Simulation summary

elpasolite Cs2KEuF6 by PBE → net magnetization 0.6 μB per atom
zinc-blende boron arsenide, under uniaxial strain of +2.4% in the [111] direction by PET-MAD-S 1.6 (machine-learned potential) → energy difference ΔE with respect to the unstrained lattice 7.277 meV/atom, longitudinal stress in uniaxial tension (+) or compression (−) 7.020 GPa